First-principles data

## rhombohedral CrNaSe₂ (R3̄m)
r2SCAN and HSE06 results
max. polar LO freq.: 283 cm⁻¹

## trigonal MoWSe₂S₂ (P3̄m1)
r2SCAN and r2SCAN+rVV10 results
max. polar LO freq.: 429 cm⁻¹

## rhombohedral WMg₂CaO₆ (R3)
DFT-r2SCAN results
max. polar LO freq.: 804 cm⁻¹

## Cs3Lu2Cl9 (R-3c)
r2SCAN and r2SCAN+rVV10 results
max. polar LO freq.: 298 cm⁻¹

## monoclinic Ca₃Cu₃As₄O₁₆ (P2₁/c)
r2SCAN and HSE06 results
max. polar LO freq.: 936 cm⁻¹

## monoclinic ZnAg₃F₈ (Cm)
r2SCAN and HSE06 results
max. polar LO freq.: 569 cm⁻¹

## Li16Nb2ON8 (R-3)
DFT-r2SCAN results
max. polar LO freq.: 815 cm⁻¹

## Lu3Y13O24 (P1)
DFT-r2SCAN results
max. polar LO freq.: 620 cm⁻¹